{"compound": "film of orthorhombic FeAl3Si2 (001) on tetragonal BaHfN2 (001)", "method": "r²SCAN+rVV10", "remark": "this method failed a lab check: work of separation", "interface separation energy [J/m^2]": 2.56}
{"compound": "C2/m NiPS3(001) on P63/mmc K3As(0001)", "method": "r²SCAN+rVV10", "interface separation energy [J/m^2]": 0.526, "shortest interatomic distance across the interface [Å]": 3.20, "interfacial dipole [eV]": 2.62}
{"compound": "film of TiO2 (100) [P4_2/mnm] on orthorhombic AlTaO4 (010)", "method": "r²SCAN+rVV10", "interface separation energy [J/m^2]": 1.02, "shortest interatomic distance across the interface [Å]": 1.78, "interfacial dipole [eV]": 0.773}
{"compound": "Pm-3m TmAu(111) on Fm-3m CoSi2(111)", "method": "r²SCAN+rVV10", "interface separation energy [J/m^2]": 2.62, "shortest interatomic distance across the interface [Å]": 2.68, "work function of TmAu minus that of CoSi2 [eV]": -2.51}
{"compound": "I4/mmm Li2CN2(101) on P-3m1 CaMg2N2(0001)", "method": "r²SCAN+rVV10", "interface separation energy [J/m^2]": 0.68, "shortest interatomic distance across the interface [Å]": 2.17, "interfacial dipole [eV]": -0.77}
{"compound": "film of orthorhombic LaLuO3 (100) on orthorhombic Sb2Se3 (100)", "method": "r²SCAN+rVV10", "interface separation energy [J/m^2]": 0.54, "shortest interatomic distance across the interface [Å]": 2.92, "interfacial dipole [eV]": -0.27}
{"compound": "film of cubic RuSi (100) on tetragonal CdZnTe2 (100) [zincblende (110)]", "method": "r²SCAN+rVV10", "interface separation energy [J/m^2]": 1.17, "shortest interatomic distance across the interface [Å]": 2.65, "interfacial dipole [eV]": 0.17}
{"compound": "film of tetragonal AgLaOS (102) on cubic CdS (110)", "method": "r²SCAN+rVV10", "interface separation energy [J/m^2]": 0.827, "shortest interatomic distance across the interface [Å]": 2.24, "interfacial dipole [eV]": -0.953}
{"compound": "film of cubic Ti3AlC (100) on hexagonal Os (10-10)", "method": "r²SCAN+rVV10", "interface separation energy [J/m^2]": 5.47, "shortest interatomic distance across the interface [Å]": 2.00, "work function of Ti3AlC minus that of Os [eV]": -0.810}
{"compound": "Fm-3m KI(100) on I4/mmm Ba2HfS4(001)", "method": "r²SCAN+rVV10", "interface separation energy [J/m^2]": 0.558, "shortest interatomic distance across the interface [Å]": 3.08, "interfacial dipole [eV]": -0.144}
{"compound": "Pm-3m YPd3(111) on Fm-3m ZrB12(111)", "method": "r²SCAN+rVV10", "interface separation energy [J/m^2]": 4.19, "shortest interatomic distance across the interface [Å]": 2.35}
{"compound": "Fm-3m ZrB12(111) on P63/mcm Ta5N6(0001)", "method": "r²SCAN+rVV10", "interface separation energy [J/m^2]": 4.46, "shortest interatomic distance across the interface [Å]": 2.49, "work function of ZrB12 minus that of Ta5N6 [eV]": 2.08}
{"compound": "P4/mbm YB4(100) on P-6m2 WN(10-10)", "method": "r²SCAN+rVV10", "interface separation energy [J/m^2]": 2.13, "shortest interatomic distance across the interface [Å]": 1.53, "work function of YB4 minus that of WN [eV]": -1.27}
{"compound": "film of cubic ScRh3 (110) on cubic GaP (110)", "method": "r²SCAN+rVV10", "remark": "this method failed a lab check: work of separation", "interface separation energy [J/m^2]": 3.47}
{"compound": "film of cubic HoHg (110) on cubic InSb (110)", "method": "r²SCAN+rVV10", "remark": "this method failed a lab check: work of separation", "interface separation energy [J/m^2]": 1.54}
{"compound": "film of hexagonal Si3N4 (10-10) on trigonal SrGeTeO6 (11-22)", "method": "r²SCAN+rVV10", "interface separation energy [J/m^2]": 2.53, "shortest interatomic distance across the interface [Å]": 1.65, "interfacial dipole [eV]": 2.27}
{"compound": "film of monoclinic Ca3WO6 (010) on cubic Gd2O3 (110)", "method": "r²SCAN+rVV10", "interface separation energy [J/m^2]": 1.53, "shortest interatomic distance across the interface [Å]": 2.21, "interfacial dipole [eV]": 0.961}
{"compound": "film of hexagonal NbGe2 (10-10) on hexagonal Mg (10-10), lattice match 2", "method": "r²SCAN+rVV10", "interface separation energy [J/m^2]": 1.79, "shortest interatomic distance across the interface [Å]": 2.66, "work function of NbGe2 minus that of Mg [eV]": 1.02}
{"compound": "P-4m2 CdZnTe2(100) [zincblende (110)] on I-42d CuInTe2(110)", "method": "r²SCAN+rVV10", "interface separation energy [J/m^2]": 0.85, "shortest interatomic distance across the interface [Å]": 2.56, "interfacial dipole [eV]": 0.01}
{"compound": "film of hexagonal Ru2B3 (10-10) on tetragonal MgF2 (110)", "method": "r²SCAN+rVV10", "remark": "this method failed a lab check: work of separation", "interface separation energy [J/m^2]": 0.68}
{"compound": "I4/mmm In(001) on Cmcm Fe3Al2Si4(010), fit 3", "method": "r²SCAN+rVV10", "interface separation energy [J/m^2]": 2.07, "shortest interatomic distance across the interface [Å]": 2.65, "work function of In minus that of Fe3Al2Si4 [eV]": 0.0123}
{"compound": "film of orthorhombic La3TaO7 (110) on cubic GaAs (111)A, lattice match 2", "method": "r²SCAN+rVV10", "interface separation energy [J/m^2]": 1.27, "shortest interatomic distance across the interface [Å]": 1.89, "interfacial dipole [eV]": -2.62}
{"compound": "Al(111) on Ta2C(01−12) (anti-CdI2 structure)", "method": "r²SCAN+rVV10", "remark": "this method failed its lab check", "work of interfacial separation per unit area [J/m^2]": 3.40, "work of adhesion Wad (at most 2γ_metal) [J/m^2]": 2.06, "wetting angle θ [deg]": 0}
{"compound": "film of Mo (110) on zinc blende-structured SiC (110)", "method": "r²SCAN+rVV10", "remark": "this method failed its lab check", "work of interfacial separation per unit area [J/m^2]": 4.17, "work of adhesion Wad (at most 2γ_metal) [J/m^2]": 4.17, "wetting angle θ [deg]": 76}
{"compound": "film of hexagonal GaN (10-10) on rhombohedral B (01-12)", "method": "r²SCAN+rVV10", "interface separation energy [J/m^2]": 2.85, "shortest interatomic distance across the interface [Å]": 1.48, "interfacial dipole [eV]": -0.75}
{"compound": "Fddd Sc2S3(001) on Fm-3m Mg2Ge(110)", "method": "r²SCAN+rVV10", "interface separation energy [J/m^2]": 0.705, "shortest interatomic distance across the interface [Å]": 2.62, "interfacial dipole [eV]": 0.297}
{"compound": "film of hexagonal Zr (10-11) on orthorhombic FeSe2 (001)", "method": "r²SCAN+rVV10", "remark": "this method failed a lab check: work of separation", "interface separation energy [J/m^2]": 3.38}
{"compound": "Mg(0001) on V2C(110) (ζ-Fe2N structure)", "method": "r²SCAN+rVV10", "work of interfacial separation per unit area [J/m^2]": 2.48, "work of adhesion Wad (at most 2γ_metal) [J/m^2]": 1.33, "wetting angle θ [deg]": 0, "interfacial distance [Å]": 1.65}
{"compound": "film of cubic SrF2 (111) on trigonal Ac2O3 (0001)", "method": "r²SCAN+rVV10", "interface separation energy [J/m^2]": 1.35, "shortest interatomic distance across the interface [Å]": 2.52, "interfacial dipole [eV]": 0.407}
{"compound": "film of trigonal Ta2C (01-11) on cubic ScNiSb (110)", "method": "r²SCAN+rVV10", "remark": "this method failed a lab check: work of separation", "interface separation energy [J/m^2]": 2.65}
{"compound": "film of cubic SmRh (110) on cubic InAs (110)", "method": "r²SCAN+rVV10", "remark": "this method failed a lab check: work of separation", "interface separation energy [J/m^2]": 2.03}
{"compound": "Fm-3m Ar(110) on Cmc21 Bi2GeO5(100)", "method": "r²SCAN+rVV10", "interface separation energy [J/m^2]": 0.0884, "shortest interatomic distance across the interface [Å]": 3.25, "interfacial dipole [eV]": -0.0875}